NiCu2Zn3 in P4/mmm by DFT (LDA) => volume of the conventional unit cell (Z = 1) 68.77 Å³
rubidium hydrosulfide in P2_1/m, #11 by DFT (r2SCAN) => volume of the conventional unit cell (6 atoms) 159.5 Å³, volume per atom 26.58 Å³
TiB3N4 in Pm, #6 by DFT (LDA) => volume of the conventional unit cell (8 atoms) 60.20 Å³
Al2Pd3Zn in P4/mmm, #123 by DFT (r2SCAN) => volume of the conventional unit cell 84.68 Å³, number of atoms in the cell 6
SiSn in R-3m by PET-OMAD-S (machine-learned potential) => volume of the conventional unit cell (hexagonal axes) 322.3 Å³, number of formula units Z 6
Li2MgZrO4 in I-4m2, #119 by hybrid DFT (HSE06) => volume of the conventional unit cell 158.2 Å³, number of atoms in the cell 16, volume per atom 9.890 Å³
Tl2Zn3Se4 in Ibam, #72 by DFT (r2SCAN) => volume of the conventional unit cell (36 atoms) 923.4 Å³
CaTi2O5 in P-1, #2 by DFT (r2SCAN) => volume of the conventional unit cell 181.8 Å³, number of formula units Z 2, volume per atom 11.36 Å³
GaAl3B4 in R-3m, #166 by DFT (r2SCAN) => volume of the conventional unit cell (hexagonal axes) 251.3 Å³, number of formula units Z 3
InGaNSb in P222_1, #17 by MACE-MPA-0 (machine-learned potential) (remark: doubtful: it relaxed to a cell whose proportions differ from the given one's by over 8%) => volume of the conventional unit cell (8 atoms) 173.9 Å³
ZrSnS4 in Imma, #74 by DFT-PBEsol => volume of the conventional unit cell 551.0 Å³, number of atoms in the cell 24
BiGaSe2Te in P3m1, #156 by rev-vdW-DF2 => volume of the conventional unit cell 406.0 Å³, number of atoms in the cell 15
vanadium monoxide in P4/nmm, #129 by SevenNet-l3i5 (machine-learned potential) (remark: doubtful: it relaxed to a cell whose proportions differ from the given one's by over 8%) => volume of the conventional unit cell (4 atoms) 42.92 Å³
Pb2Sn2S2TeSe in C2/m by N12 (remark: doubtful: the cells may differ in a second way, such as a distortion that only some of them made, so their differences needn't come from the stated change) => volume of the conventional unit cell (32 atoms) 901.0 Å³
protoenstatite (magnesium metasilicate) by rigid-ion Morse (force field) => volume of the conventional unit cell (40 atoms) 441.2 Å³
CaNi4O8 in R-3m by DFT-PBE => volume of the conventional unit cell (hexagonal axes) 477.3 Å³, number of formula units Z 3
TiMo7 in P4/mmm, #123 by DFT (r2SCAN) => volume of the conventional unit cell (Z = 1) 124.8 Å³, volume per atom 15.60 Å³
La2Zr2O7 in Fd-3m by DFT-PBE => volume of the conventional unit cell (88 atoms) 1282 Å³
Li3TaSe4 in I-43m, #217 by HSEsol => volume of the conventional unit cell 1225 Å³, number of atoms in the cell 64, volume per atom 19.14 Å³
MgIn2GeO6 in R3 by AM05 => volume of the conventional unit cell (hexagonal axes, 30 atoms) 334.5 Å³, volume per atom 11.15 Å³
Nd2Pd3Sb4 in Pnma, #62 by r2SCAN+rVV10 => volume of the conventional unit cell (36 atoms) 833.8 Å³
gallium(III) sulfide in Pbcn, #60 by DFT (LDA) => volume of the conventional unit cell (20 atoms) 342.9 Å³
PbB2ZrS3O3 in P1 by DFT (LDA) => volume of the conventional unit cell 161.7 Å³, number of atoms in the cell 10
Fr2CeCuCl6 in Fm-3m, #225 by r2SCAN+U => volume of the conventional unit cell (40 atoms) 1210 Å³